Computed values

NiCu (space group C2/m); r²SCAN; Vzz at the Ni nucleus: -4.37 ×10²¹ V/m²; Ni quadrupolar asymmetry parameter ηQ: 0.10; unsigned quadrupole coupling constant (QCC) of Ni: 17.1 MHz; Ni NQR frequency ν_NQR (highest line): 8.57 MHz; Vzz at the Cu nucleus: -0.70 ×10²¹ V/m²; Cu quadrupolar asymmetry parameter ηQ: 0.04
Sc3SbTe2 (space group C2/c); r²SCAN+rVV10; Vzz at the Sb nucleus: -1.77 ×10²¹ V/m²; Sb quadrupolar asymmetry parameter ηQ: 0.24; unsigned quadrupole coupling constant (QCC) of Sb: 23.3 MHz; Sb NQR frequency ν_NQR (highest line): 6.91 MHz